DFT results

* Ba4Sr2Te3S3 (Cm): revTPSS (remark: doubtful: it includes the strain energy of another functional's geometry) mixing enthalpy with respect to P-3m1 Ba$_2$SrS$_3$ and P-3m1 Ba$_2$SrTe$_3$ 57.65 meV atom⁻¹